DFT results

Calculations on TaSe2 (space group R-3m) with r2SCAN+D3(BJ) yield a unit cell volume (hexagonal axes) of 202.1 Å³ and a number of atoms in the cell of 9.